Calculated properties

Nb2InC (R3m, rhombohedral) was studied in r2SCAN meta-GGA, where its energy above the convex hull equals 0.0 meV/atom, its E_coh equals 6.24 eV per atom, its density of states at the Fermi level equals 0.45 per eV per atom, its bare electronic specific heat coefficient γ equals 4.24 mJ/(mol K²) and its ρ_calc equals 8.23 g cm⁻³. In experiments on Nb2InC (P63/mmc), the Sommerfeld coefficient is 12.6 mJ/(mol K²) (polycrystal, low-temperature heat capacity) and the density is 8.29 g/cm³ (X-ray diffraction). Within r2SCAN meta-GGA, WNi3Pt4 (I4/mmm) is found to have an energy above the convex hull of 42 meV/atom, an E_coh of 5.75 eV per atom, a density of states at the Fermi level of 0.99 per eV per atom, a bare electronic specific heat coefficient γ of 18.72 mJ/(mol K²), a ρ_calc of 17.33 g cm⁻³ and a spin-orbit-corrected formation energy per atom of -0.162 eV per atom. Within r2SCAN meta-GGA, Ti2VGa (Ama2, orthorhombic) is found to have an energy above the convex hull of 42 meV/atom, an E_coh of 4.52 eV per atom, a density of states at the Fermi level of 0.82 per eV per atom, a bare electronic specific heat coefficient γ of 7.76 mJ/(mol K²) and a ρ_calc of 5.78 g cm⁻³. Within r2SCAN meta-GGA, Ba4PdZn3 (Pmm2, orthorhombic) is found to have an energy above the convex hull of 33 meV/atom, an E_coh of 2.37 eV per atom, a density of states at the Fermi level of 0.84 per eV per atom, a bare electronic specific heat coefficient γ of 15.76 mJ/(mol K²) and a ρ_calc of 5.11 g cm⁻³.